First-principles data

Crystal, Symmetry, Method, Result
AuSnBi, R-3m, r2SCAN+rVV10, "volume of the unit cell (hexagonal axes, 18 atoms) 506.6 Å³"
InAl5Sb6, P3m1, r2SCAN, volume of the unit cell (12 atoms) 364.4 Å³; volume per atom 30.36 Å³